Calculated properties

Crystal & Symmetry & Method & Result \\
\hline
C4 O3 Ti8 & C2/m, No. 12 & r2SCAN meta-GGA & ε$_2$^inter(3 eV) 8.8; ε$_2$^inter(5 eV) 8.2 \\
La-Ag-Sn compound LaAg$_2$Sn$_2$ & P4/nmm, No. 129 & r2SCAN meta-GGA & ε$_2$^inter(3 eV) 13; ε$_2$^inter(5 eV) 6.1 \\
La-Ni-Ag compound La$_2$Ni$_2$Ag & P4/mbm, No. 127 & r2SCAN meta-GGA & ε$_2$^inter(0.5 eV) 85; ε$_2$^inter(0.75 eV) 53; ε$_2$^inter(1 eV) 42; ε$_2$^inter(1.25 eV) 28; ε$_2$^inter(1.5 eV) 26; ε$_2$^inter(2 eV) 20 \\
BaCaZn2Si2 & P-3m1 & r2SCAN meta-GGA & ε$_2$^inter(0.5 eV) 14; ε$_2$^inter(0.75 eV) 8.9; ε$_2$^inter(1 eV) 8.3; ε$_2$^inter(1.25 eV) 12; ε$_2$^inter(1.5 eV) 20; ε$_2$^inter(2 eV) 16 \\
P1 S4 Sc6 & Cmcm, No. 63 & r2SCAN meta-GGA & ε$_2$^inter(3 eV) 3.8; ε$_2$^inter(5 eV) 6.1 \\
Ba2CuAg & Amm2 & r2SCAN meta-GGA & ε$_2$^inter(0.5 eV) 28; ε$_2$^inter(0.75 eV) 30; ε$_2$^inter(1 eV) 26; ε$_2$^inter(1.25 eV) 22; ε$_2$^inter(1.5 eV) 17; ε$_2$^inter(2 eV) 8.0 \\
yttrium iridium copper phosphide (Y$_2$Ir$_4$CuP$_3$) & P-4m2, No. 115 & r2SCAN meta-GGA & ε$_2$^inter(0.5 eV) 14; ε$_2$^inter(0.75 eV) 21; ε$_2$^inter(1 eV) 23; ε$_2$^inter(1.25 eV) 27; ε$_2$^inter(1.5 eV) 23; ε$_2$^inter(2 eV) 19 \\
Y-Cu-Pb compound YCuPb & P6$_3$mc, No. 186 & r2SCAN meta-GGA & ε$_2$^inter(0.5 eV) 2.3; ε$_2$^inter(0.75 eV) 5.3; ε$_2$^inter(1 eV) 22; ε$_2$^inter(1.25 eV) 17; ε$_2$^inter(1.5 eV) 17; ε$_2$^inter(2 eV) 36 \\
Ba-Au-Zn-Ga compound Ba$_2$Au$_4$ZnGa$_3$ & P-4m2, No. 115 & r2SCAN meta-GGA & ε$_2$^inter(3 eV) 6.4; ε$_2$^inter(5 eV) 6.2 \\
C1 Sc3 Si1 & Pm-3m, No. 221 & r2SCAN meta-GGA & ε$_2$^inter(0.5 eV) 0.00; ε$_2$^inter(0.75 eV) 0.19; ε$_2$^inter(1 eV) 3.5; ε$_2$^inter(1.25 eV) 21; ε$_2$^inter(1.5 eV) 19; ε$_2$^inter(2 eV) 16 \\
scandium cobalt iridium boride (ScCo$_2$IrB) & P4/mmm, No. 123 & r2SCAN meta-GGA & ε$_2$^inter(3 eV) 16; ε$_2$^inter(5 eV) 9.0 \\
Zr2IrGa8 & P4/mmm & r2SCAN meta-GGA & ε$_2$^inter(0.5 eV) 59; ε$_2$^inter(0.75 eV) 47; ε$_2$^inter(1 eV) 39; ε$_2$^inter(1.25 eV) 35; ε$_2$^inter(1.5 eV) 24; ε$_2$^inter(2 eV) 20 \\